{"formula": "monoclinic Hf2Al6Si", "sg": "C2/m", "xc": "r²SCAN", "energy above the ground-state hull [meV/atom]": 99, "crystal binding energy relative to isolated atoms [eV/atom]": 4.62, "electronic density of states at the Fermi level N(E_F) [per eV per atom]": 0.41, "γ_band [mJ/(mol K²)]": 8.64, "density [g/cm^3]": 5.98, "formation energy E_f calculated with spin–orbit coupling (SOC) [eV/atom]": -0.291}
{"formula": "monoclinic Zr2GaGe", "sg": "P2_1/m", "xc": "r²SCAN", "energy above the ground-state hull [meV/atom]": 0.0, "crystal binding energy relative to isolated atoms [eV/atom]": 5.38, "electronic density of states at the Fermi level N(E_F) [per eV per atom]": 0.38, "γ_band [mJ/(mol K²)]": 3.64, "density [g/cm^3]": 7.12}
{"formula": "monoclinic Na4Ag3Cl8", "sg": "C2/m", "xc": "r²SCAN", "energy above the ground-state hull [meV/atom]": 26, "crystal binding energy relative to isolated atoms [eV/atom]": 2.94, "electronic density of states at the Fermi level N(E_F) [per eV per atom]": 0.39, "γ_band [mJ/(mol K²)]": 13.7, "density [g/cm^3]": 3.50}
{"formula": "orthorhombic Zr4AlC2", "sg": "Cmcm", "xc": "r²SCAN", "energy above the ground-state hull [meV/atom]": 62, "crystal binding energy relative to isolated atoms [eV/atom]": 6.67, "electronic density of states at the Fermi level N(E_F) [per eV per atom]": 0.45, "γ_band [mJ/(mol K²)]": 7.49, "density [g/cm^3]": 5.89}
{"formula": "monoclinic Ti8C2N3", "sg": "C2/m", "case": "element: Ti", "xc": "r2SCAN, harmonic, at constant volume", "isochoric heat capacity at 298 K from r2SCAN harmonic lattice dynamics [J/(mol K)]": 240}
{"formula": "BaPd3O4", "sg": "Pm-3n", "xc": "r²SCAN", "energy above the ground-state hull [meV/atom]": 46, "crystal binding energy relative to isolated atoms [eV/atom]": 4.37, "electronic density of states at the Fermi level N(E_F) [per eV per atom]": 0.15, "γ_band [mJ/(mol K²)]": 2.88, "density [g/cm^3]": 8.11}
{"formula": "rhombohedral Co3FeS8", "sg": "R-3", "xc": "r²SCAN", "energy above the ground-state hull [meV/atom]": 12, "crystal binding energy relative to isolated atoms [eV/atom]": 4.00, "electronic density of states at the Fermi level N(E_F) [per eV per atom]": 0.30, "γ_band [mJ/(mol K²)]": 8.6, "density [g/cm^3]": 4.89}
{"formula": "orthorhombic Y2Se5", "sg": "Cmcm", "xc": "r2SCAN+rVV10", "energy above the ground-state hull [meV/atom]": 17, "crystal binding energy relative to isolated atoms [eV/atom]": 4.74, "electronic density of states at the Fermi level N(E_F) [per eV per atom]": 0.14, "γ_band [mJ/(mol K²)]": 2.31, "density [g/cm^3]": 5.93}
{"formula": "tetragonal LaY2Pd", "sg": "P4/mmm", "xc": "r²SCAN", "energy above the ground-state hull [meV/atom]": 52, "crystal binding energy relative to isolated atoms [eV/atom]": 4.49, "electronic density of states at the Fermi level N(E_F) [per eV per atom]": 0.59, "γ_band [mJ/(mol K²)]": 5.56, "density [g/cm^3]": 6.24}
{"formula": "triclinic Li2CuW2O8", "sg": "P-1", "xc": "r²SCAN", "phonon entropy S_ph(50 K) [J/(mol K)]": 16, "phonon entropy S_ph(100 K) [J/(mol K)]": 56, "phonon entropy S_ph(200 K) [J/(mol K)]": 151, "phonon entropy S_ph(298 K) [J/(mol K)]": 237, "phonon entropy S_ph(600 K) [J/(mol K)]": 425, "phonon entropy S_ph(1000 K) [J/(mol K)]": 581}
{"formula": "Mg4InSn4", "sg": "I4/m", "xc": "r²SCAN", "energy above the ground-state hull [meV/atom]": 167, "crystal binding energy relative to isolated atoms [eV/atom]": 2.48, "electronic density of states at the Fermi level N(E_F) [per eV per atom]": 0.45, "γ_band [mJ/(mol K²)]": 9.63, "density [g/cm^3]": 5.24, "formation energy E_f calculated with spin–orbit coupling (SOC) [eV/atom]": -0.007}
{"formula": "tetragonal Hf2FeCo", "sg": "P4/mmm", "xc": "r²SCAN", "energy above the ground-state hull [meV/atom]": 29, "crystal binding energy relative to isolated atoms [eV/atom]": 5.80, "electronic density of states at the Fermi level N(E_F) [per eV per atom]": 0.42, "γ_band [mJ/(mol K²)]": 4.00, "density [g/cm^3]": 12.49, "formation energy E_f calculated with spin–orbit coupling (SOC) [eV/atom]": -0.285}